First-principles data

crystal	symmetry	theory	result
L11 PtAg	-	DFT (PBEsol)	in-plane ρλ product 7.402 10⁻¹⁶ Ω m²; ρλ along the c-axis 13.72 10⁻¹⁶ Ω m²
InSiHS	P2₁/m	r²SCAN+rVV10	density 3.40 g/cc; energy relative to competing phases 40 meV per atom; E_coh 3.53 eV per atom
Ti₅BSb₃	P6₃/mcm	r2SCAN meta-GGA	V/N 17 Å³ per atom
AgCdF3	R3c	r²SCAN, with polar phonons by Feynman's polaron	effective mass of the large electron polaron 0.982 mₑ